Calculated properties

Crystal	Symmetry	Case	Theory	Result
Al<sub>2</sub>Fe<sub>5</sub>Si	I4/mmm	-	r2SCAN	d ln M/d ln V 1.28
C<sub>8</sub>H<sub>7</sub>BrN<sub>2</sub>	P2<sub>1</sub>/c	-	r²SCAN+rVV10	V/N 10.6 A^3/atom
Mn2Rh4GaAl	P4/mmm	-	r2SCAN	Ga 4p orbital occupancy per atom 2.3; band center ε_4p − E<sub>F</sub> of occupied Ga states -3.89 eV; Al 3p orbital occupancy per atom 2.2; band center ε_3p − E<sub>F</sub> of occupied Al states -3.83 eV
MgSb2Se4	C2/m	-	r²SCAN+rVV10 shifted to the HSE06 gap	calculated absorption onset relative to the band gap 0.38 eV; direct absorption onset at α = 10 μm⁻¹ 1.77 eV; direct contribution to the absorption coefficient at 589 nm 17 per μm; ideal solar conversion efficiency of a 0.5 micron thick PV cell without phonon-assisted absorption 22.7 %
C<sub>8</sub>H<sub>17</sub>N<sub>3</sub>O<sub>4</sub>	P2<sub>1</sub>	-	r²SCAN+rVV10 shifted to the HSE06 gap	direct absorption onset at α = 1 μm⁻¹ 6.27 eV; calculated absorption onset relative to the band gap 0.09 eV; direct absorption onset at α = 10 μm⁻¹ 6.68 eV; direct contribution to the absorption coefficient at 589 nm 0.00 per μm; ideal solar conversion efficiency of a 0.5 micron thick PV cell without phonon-assisted absorption 0.0 %
Ba2ZrS4	Pnma	-	r²SCAN + spin-orbit coupling	energy separation of the spin-split valence bands 0.00 meV; valence-band spin-splitting constant 0.00 eV Å; CB spin splitting 0.00 meV; spin-splitting coefficient α<sub>CB</sub> 0.00 eV Å
RhSrKH<sub>6</sub>	F-43m	biaxially strained by +3% in the (110) plane	HSE06+BSE	index of refraction at 589 nm (excitons included) 2.119
Hf5Ga2C3	R-3m	-	r2SCAN	second-order elastic constant C<sub>11</sub> 346 GPa; second-order elastic constant C<sub>12</sub> 78.7 GPa; second-order elastic constant C<sub>13</sub> 79.6 GPa; second-order elastic constant C<sub>33</sub> 289 GPa; second-order elastic constant C<sub>44</sub> 114 GPa; second-order elastic constant C<sub>14</sub> 0.6 GPa